DFT results

Compound & Symmetry & Functional & Result \\
\hline
Ga$_2$In$_2$As$_2$PSb & P2 & TPSSh & cell volume V 212.0 Å³; number of formula units Z 1 \\
CSi$_3$ & P-6m2 & GGA-PBEsol & cell volume V 115.6 Å³; number of atoms in the cell 8 \\
CsCuF$_2$ & Pa-3 & r²SCAN+U & cell volume V 398.9 Å³; number of atoms in the cell 16 \\
TaPt$_8$ & I4/mmm & HSE & cell volume V (Z = 2) 275.0 Å³; volume per atom 15.28 Å³ \\
Mn2HfTiO6 & R3 & SevenNet-0 (machine-learned potential) & cell volume V (hexagonal axes) 356.7 Å³; number of formula units Z 3 \\
K$_2$CuBr & Cmcm & DFT-LDA & cell volume V 508.7 Å³; number of atoms in the cell 16 \\
WMoSe4 & P3m1 & vdW-DF-C09 & cell volume V (6 atoms) 118.9 Å³ \\
Sc$_4$ZnC$_2$Bi & P-6m2 & GGA-PBEsol & cell volume V (Z = 1) 140.6 Å³ \\